DFT results

SrPb2OsO6 [P2_1/c, no. 14]
functional: r²SCAN
cell volume: 301.8 Å³
number of formula units Z: 2

La2O(O2)2 [C2/c]
functional: r²SCAN
cell volume (Z = 4): 399.8 Å³

AgF2 [Immm, no. 71]
functional: rev-vdW-DF2
cell volume: 87.43 Å³
number of atoms in the cell: 6

NaSrAlH6 [F-43m, no. 216]
functional: r2SCANh
cell volume (Z = 4): 401.8 Å³

ordered Mg0.5Zn0.5O [Pmmn, no. 59]
functional: PET-OMat-S (machine-learned potential)
cell volume (8 atoms): 79.44 Å³
volume per atom: 9.930 Å³

SrAl2As2 [R-3m, no. 166]
functional: LDA
cell volume (hexagonal axes): 359.0 Å³
number of atoms in the cell: 15
volume per atom: 23.93 Å³

CsRb2NpF6 [C2/m, no. 12]
functional: r²SCAN
cell volume: 480.2 Å³
number of atoms in the cell: 20

KNaPbHgCl6 [R3, no. 146]
functional: vdW-DF2
cell volume (hexagonal axes): 921.9 Å³
number of formula units Z: 3

ScBiO3 [R32, no. 155]
functional: GGA-PBEsol
cell volume (hexagonal axes): 416.2 Å³
number of formula units Z: 6
volume per atom: 13.87 Å³

VMnF6 [R-3, no. 148]
functional: PET-OMat-S (machine-learned potential)
remark: not the ground state
cell volume (hexagonal axes): 358.0 Å³
number of formula units Z: 3
volume per atom: 14.91 Å³

AgCd [Pm-3m]
functional: r2SCAN+rVV10
cell volume: 36.66 Å³
number of formula units Z: 1
volume per atom: 18.33 Å³

In4PAs3 [P-4m2, no. 115]
functional: r²SCAN
cell volume: 222.2 Å³
number of formula units Z: 1
volume per atom: 27.78 Å³

AgIr2CuAl4 [P4mm]
functional: GGA-PBEsol
cell volume: 111.4 Å³
number of formula units Z: 1

GaAlO3 [R-3, no. 148]
functional: MACE-MPA-0 (machine-learned potential)
cell volume (hexagonal axes, Z = 6): 280.2 Å³

α-Cr
functional: LDA
cell volume (2 atoms): 21.72 Å³

Li6Mg6Ge4Se13 [I-43m, no. 217]
functional: r2SCAN+rVV10
cell volume (58 atoms): 1426 Å³

Mn2Sb3V3O14 [R-3m, no. 166]
functional: PBE+U
cell volume (hexagonal axes, Z = 3): 763.6 Å³
volume per atom: 11.57 Å³

Pd3Sn2Ge [P21/c]
functional: r²SCAN
cell volume (Z = 4): 440.4 Å³
volume per atom: 18.35 Å³

Tl3TaSe4 [I-43m, no. 217]
functional: HSE
cell volume: 516.0 Å³
number of atoms in the cell: 16
volume per atom: 32.25 Å³

Cs2SnCl3I3 [R3m]
functional: SevenNet-l3i5 (machine-learned potential)
cell volume (hexagonal axes, Z = 3): 1149 Å³

Mg2SnHg2Se5 [R3m, no. 160]
functional: GGA-PBEsol
cell volume (hexagonal axes, Z = 3): 677.8 Å³

TaRuB [P-62m, no. 189]
functional: r²SCAN
cell volume (Z = 3): 109.5 Å³

Pt4Mg3In5 [P-43m, no. 215]
functional: HSE
cell volume: 256.2 Å³
number of formula units Z: 1

Li2CO3 [C2/m, no. 12]
functional: GGA-PBEsol
cell volume: 212.9 Å³
number of atoms in the cell: 24

Ruddlesden–Popper K3Cd2F7
functional: PET-MAD-S 1.6 (machine-learned potential)
cell volume (Z = 2): 419.1 Å³
volume per atom: 17.46 Å³

GeCr2VSe6 [R3, no. 146]
functional: MACE-MPA-0 (machine-learned potential)
cell volume (hexagonal axes): 632.4 Å³
number of formula units Z: 3

KZrF5 [Immm, no. 71]
functional: r²SCAN
cell volume (14 atoms): 283.2 Å³

HfVN2 [P-6m2, no. 187]
functional: LDA
cell volume (Z = 1): 38.68 Å³

CaGd2InS [P4/mmm, no. 123]
functional: MS0
remark: not the ground state
cell volume (Z = 1): 145.2 Å³

SrYZn2Ga2 [P-3m1, no. 164]
functional: PET-OMat-S (machine-learned potential)
cell volume: 137.2 Å³
number of formula units Z: 1
volume per atom: 22.86 Å³

InAlO3 [C2/m, no. 12]
functional: SevenNet-l3i5 (machine-learned potential)
cell volume: 224.9 Å³
number of atoms in the cell: 20

TaNb [Cmmm]
functional: GGA-PBEsol
cell volume: 70.47 Å³
number of atoms in the cell: 4
volume per atom: 17.62 Å³